[r2SCAN+rVV10] Cs3Sn2Br4Cl3 (Immm): unit cell volume = 916.1 Å³, number of atoms in the cell = 24
[r2SCAN0] tetragonal Ruddlesden-Popper Hf2Sr3O7: unit cell volume (24 atoms) = 348.7 Å³
[r2SCAN+rVV10] trigonal Be3MgGe2O8 (No. 143): unit cell volume (Z = 3) = 587.2 Å³
[DFT-r2SCAN] tetragonal HfNb8 (No. 139): unit cell volume (Z = 2) = 332.3 Å³
[DFT-PBE] chalcopyrite InAgSe2 (No. 122): unit cell volume = 463.0 Å³, number of atoms in the cell = 16
[DFT-r2SCAN] hexagonal LiB (No. 194): unit cell volume = 43.44 Å³, number of atoms in the cell = 4
[DFT-r2SCAN] pyrochlore Ti2Lu2O7: unit cell volume (88 atoms) = 999.7 Å³, volume per atom = 11.36 Å³
[DFT-PBEsol] rhombohedral Al7P5Sb2 (No. 160): unit cell volume (hexagonal axes) = 953.7 Å³, number of formula units Z = 3
[DFT-r2SCAN] fluorite-type SrCl2: unit cell volume = 342.6 Å³, number of formula units Z = 4, volume per atom = 28.55 Å³
[SevenNet-0 (machine-learned potential)] rhombohedral BiCaO3 (No. 146): unit cell volume (hexagonal axes, Z = 6) = 462.6 Å³
[DFT-r2SCAN] monoclinic Ta3CuSr4O12 (No. 14): unit cell volume (40 atoms) = 522.0 Å³
[DFT-PBE] Li2LaAs2 (I4/mmm): unit cell volume = 199.3 Å³, number of formula units Z = 2, volume per atom = 19.93 Å³
[PET-OMat-S (machine-learned potential)] Sc5Al3N8 (Pm): unit cell volume = 166.5 Å³, number of atoms in the cell = 16, volume per atom = 10.41 Å³
[r2SCAN+rVV10] triclinic C18H16ClN2OP (No. 2): unit cell volume = 802.6 Å³, number of atoms in the cell = 78, volume per atom = 10.29 Å³
[DFT-PBEsol] monoclinic TiGe3O8 (No. 10): unit cell volume (Z = 1) = 116.0 Å³
[DFT-r2SCAN] monoclinic KC2N2Br (No. 12): unit cell volume (Z = 2) = 280.7 Å³
[PBE+D3(BJ)] hexagonal ReSnS4 (No. 187): unit cell volume = 117.8 Å³, number of atoms in the cell = 6, volume per atom = 19.64 Å³
[DFT-r2SCAN] orthorhombic GaBa2Ge3 (No. 69): unit cell volume (Z = 8) = 1339 Å³, volume per atom = 27.90 Å³
[DFT-r2SCAN] orthorhombic AlGaCuSbTe2 (No. 44): unit cell volume (12 atoms) = 335.8 Å³
[DFT-PBE] full-Heusler AlVMn2: unit cell volume = 196.3 Å³, number of formula units Z = 4
[DFT-r2SCAN] hexagonal Sc2Y3Ge3 (No. 193): unit cell volume = 367.7 Å³, number of formula units Z = 2
[DFT-PBE] face-centered cubic Cu: unit cell volume = 47.80 Å³, number of atoms in the cell = 4
[DFT-r2SCAN] monoclinic Ni3Fe7 (No. 12): unit cell volume (Z = 2) = 230.4 Å³
[DFT-PBEsol] CdCl2 (P42/mnm): unit cell volume (Z = 2) = 148.3 Å³